{"compound": "tetragonal B1 La1 Ru2 Sn2", "space_group": "P4/mmm", "method": "r2SCAN", "abs(C_Q) for B [MHz]": 1.82, "highest-frequency B NQR line [MHz]": 0.909}
{"compound": "monoclinic Hg1 Pb1 S3 Te2 Zn3", "space_group": "Cm", "method": "PBEsol", "heat of formation [eV/atom]": -0.41}
{"compound": "rhombohedral Al10 O16 Zn1", "space_group": "R3m", "system": "at T = 600 K", "method": "r2SCAN", "50% thermal conductivity accumulation frequency at 100 nm grain size [cm-1]": 132, "90% thermal conductivity accumulation frequency at 100 nm grain size [cm-1]": 297}
{"compound": "CoIr5Ga4", "space_group": "P4/mmm", "method": "r2SCAN", "EFG asymmetry parameter η at the Co site": 0.00}
{"compound": "Ce5Sn3", "space_group": "P63/mcm", "method": "r2SCAN", "E_coh [eV/atom]": 4.43, "mass density [g cm⁻³]": 6.75, "formation enthalpy with spin-orbit coupling [eV/atom]": -0.717}
{"compound": "monoclinic La2 Mg1 Mo1 O6", "space_group": "P2_1/c", "method": "r2SCAN+U", "La-site V_zz [×10²¹ V/m²]": -11.1, "EFG asymmetry parameter η at the La site": 0.34, "abs(C_Q) for La [MHz]": 55.4, "highest-frequency La NQR line [MHz]": 11.7, "Mg-site V_zz [×10²¹ V/m²]": -0.69, "EFG asymmetry parameter η at the Mg site": 0.70}
{"compound": "Cs2B12H12", "space_group": "Fm-3", "method": "r2SCAN", "average frequency weighted by the Cs partial VDOS [cm-1]": 54, "average frequency weighted by the B partial VDOS [cm-1]": 719, "average frequency weighted by the H partial VDOS [cm-1]": 1372}
{"compound": "hexagonal Al1 Cu1 Ni1", "space_group": "P6_3/mmc", "method": "r2SCAN", "average volume per atom [A^3/atom]": 11.8}
{"compound": "rhombohedral C3 In2 N6", "space_group": "R-3c", "system": "at T = 600 K", "method": "r2SCAN", "force from third-order IFCs as % of that from second-order IFCs at classical thermal displacements": 21}
{"compound": "rhombohedral Bi4 La8 Sn1 Te3", "space_group": "R-3m", "method": "r2SCAN+rVV10", "Te-5s N(E_F) per eV per Te atom": 0.002, "Te-5p N(E_F) per eV per Te atom": 0.045}
{"compound": "Ta2WRh", "space_group": "P4/mmm", "method": "r2SCAN", "Rh-site V_zz [×10²¹ V/m²]": -7.92, "EFG asymmetry parameter η at the Rh site": 0.00}
{"compound": "rhombohedral Au1 La1 S2", "space_group": "R-3m", "method": "r2SCAN", "lattice parameter along the a axis [Å]": 4.448, "length of lattice vector c [Å]": 21.77}
{"compound": "triclinic S3 Sc2", "space_group": "P-1", "system": "Mg_{Sc}, atomic position 2i: 0.33, 0.75, 0.75", "method": "DD-RSH-CAM", "remark": "further charges may be stable", "(+2/−1) charge transition level above the VBM [eV]": 0.10, "(+2/−1) charge transition level below the CBM [eV]": 2.54}
{"compound": "BaNiAs", "space_group": "P213", "method": "r2SCAN", "n(As 4p) per atom summed over filled states": 4.4, "As 4p-band center vs. E_F (occupied states) [eV]": -3.25}
{"compound": "orthorhombic Ga1 Pt3 Zn2", "space_group": "Cmmm", "method": "r2SCAN", "unscreened plasma frequency [eV]": 7.18, "root-mean-square Fermi velocity [×10⁵ m/s]": 12.2, "resistivity–mean free path product (ρλ) [×10⁻¹⁶ Ω m²]": 12.1, "lowest plasma frequency ω_p [eV]": 6.08, "largest principal value of ω_p [eV]": 8.94, "electrical resistivity times electron mean free path (ρ·λ) for transport along the best axis [×10⁻¹⁶ Ω m²]": 7.83}
{"compound": "monoclinic S3 Tl2", "space_group": "Cc", "system": "(101) surface plane", "method": "r2SCAN+rVV10", "surface energy σ [J/m2]": 0.36}